Simulation summary

Compound; Theory; Remark; Result
Pd5Al3 with Au on 6 of 20 Pd sites and Sn on 2 of 12 Al sites; DFT (r2SCAN); -; "volume change on forming from the elements -7.04 %; heat of formation -0.660 eV/atom; energy above competing phases 0.036 eV/atom"
Ni3Sn2 alloyed with Cu at 1 of 12 Ni positions and In at 4 of 8 Sn positions; DFT (r2SCAN); -; "volume change on forming from the elements -12.62 %; heat of formation -0.2107 eV/atom; energy above competing phases 0.0112 eV/atom"
Ni3Sn4 with Co on 3 of 9 Ni sites and In on 1 of 12 Sn sites; DFT (r2SCAN); -; "volume change on forming from the elements -11.6 %; heat of formation -0.163 eV/atom; energy above competing phases 0.0047 eV/atom"
Pd5Bi2; DFT (r2SCAN); -; "volume change on forming from the elements -14.8 %; heat of formation -179.9 kJ/mol; energy above competing phases -5.60 kJ/mol; Young's modulus 79.9 GPa; bulk modulus 124 GPa; shear modulus 29 GPa"
CuGa2 alloyed with Au at 1 of 7 Cu positions and Pb at 3 of 14 Ga positions; DFT (r2SCAN); it fails the test of stability; "volume change on forming from the elements -1.85 %; heat of formation 0.00253 eV/atom; energy above competing phases 0.095 eV/atom"
FeSb2; DFT (r2SCAN); -; "volume change on forming from the elements -16.25 %; heat of formation 23.13 kJ/mol; energy above competing phases 23.13 kJ/mol; Young's modulus 144.900 GPa; bulk modulus 78.4 GPa; shear modulus 60.8 GPa"
Au9In4; DFT (r2SCAN); -; "volume change on forming from the elements -6.54 %; heat of formation -188 kJ/mol; energy above competing phases 29 kJ/mol"
NiSn; DFT (r2SCAN); -; "volume change on forming from the elements -10.7 %; heat of formation -52.6 kJ/mol; energy above competing phases -3.6 kJ/mol; Young's modulus 144 GPa; bulk modulus 125 GPa; shear modulus 55 GPa"
Cu9Al4 alloyed with Ni at 7 of 36 Cu positions and Ga at 8 of 16 Al positions; DFT (r2SCAN); -; "volume change on forming from the elements -7.91 %; heat of formation -0.2300 eV/atom; energy above competing phases 0.0265 eV/atom"
Pd2In3 with 2/12 of the In sublattice occupied by Zn; DFT (r2SCAN); -; "volume change on forming from the elements -6.52 %; heat of formation -0.543 eV/atom; energy above competing phases 0.0072 eV/atom"
Ag3Sn alloyed with Zn at 4 of 18 Ag positions and Sb at 3 of 6 Sn positions; DFT (r2SCAN); it fails the test of stability; "volume change on forming from the elements -4.05 %; heat of formation 0.0661 eV/atom; energy above competing phases 0.093 eV/atom"
CuSn with 2/10 of the Sn sublattice occupied by Bi; DFT (r2SCAN); -; "volume change on forming from the elements -6.04 %; heat of formation -0.0037 eV/atom; energy above competing phases 0.0377 eV/atom"
Ni3In with Au on 7 of 18 Ni sites and Sb on 3 of 6 In sites; DFT (r2SCAN); it fails the test of stability; "volume change on forming from the elements -12.0 %; heat of formation -0.0255 eV/atom; energy above competing phases 0.11 eV/atom"
CuSn with Ga on 2 of 10 Sn sites; DFT (r2SCAN); -; "volume change on forming from the elements -4.33 %; heat of formation -0.0377 eV/atom; energy above competing phases 0.029 eV/atom"
Cu6Sn5 alloyed with Pd at 4 of 12 Cu positions and Bi at 5 of 10 Sn positions; DFT (r2SCAN); it fails the test of stability; "volume change on forming from the elements -9.43 %; heat of formation -0.123 eV/atom; energy above competing phases 0.090 eV/atom"
CuAl2 alloyed with Pd at 1 of 8 Cu positions and Bi at 5 of 16 Al positions; DFT (r2SCAN); it fails the test of stability; "volume change on forming from the elements -2.63 %; heat of formation 0.00432 eV/atom; energy above competing phases 0.23 eV/atom"
AuSn4 with Co on 2 of 4 Au sites and Pb on 2 of 16 Sn sites; DFT (r2SCAN); -; "volume change on forming from the elements -3.87 %; heat of formation -0.0336 eV/atom; energy above competing phases 0.020 eV/atom"
AuSn2 alloyed with Pt at 3 of 8 Au positions and Al at 5 of 16 Sn positions; DFT (r2SCAN); it fails the test of stability; "volume change on forming from the elements 1.68 %; heat of formation -0.2965 eV/atom; energy above competing phases 0.1588 eV/atom"
Cu2Sb with 4/8 of the Sb sublattice occupied by Sn; DFT (r2SCAN); -; "volume change on forming from the elements -9.01 %; heat of formation 0.0129 eV/atom; energy above competing phases 0.030 eV/atom"
Cu11Sb3 alloyed with Ni at 4 of 22 Cu positions and Pb at 1 of 6 Sb positions; DFT (r2SCAN); it fails the test of stability; "volume change on forming from the elements -12.6 %; heat of formation 0.0647 eV/atom; energy above competing phases 0.15 eV/atom"
PdZn; DFT (r2SCAN); -; "volume change on forming from the elements -5.14 %; heat of formation -116.26 kJ/mol; energy above competing phases -45.46 kJ/mol; Young's modulus 162.700 GPa; bulk modulus 160.4 GPa; shear modulus 61.1 GPa"
CuBi alloyed with Zn at 6 of 12 Cu positions and Al at 6 of 12 Bi positions; DFT (r2SCAN); it fails the test of stability; "volume change on forming from the elements 6.20 %; heat of formation 0.0153 eV/atom; energy above competing phases 0.13 eV/atom"
Pd3Bi with Au on 2 of 24 Pd sites and In on 2 of 8 Bi sites; DFT (r2SCAN); -; "volume change on forming from the elements -13.90 %; heat of formation -0.2982 eV/atom; energy above competing phases 0.0090 eV/atom"
Pd2Ga; DFT (r2SCAN); -; "volume change on forming from the elements -10.68 %; heat of formation -189.42 kJ/mol; energy above competing phases -10.05 kJ/mol"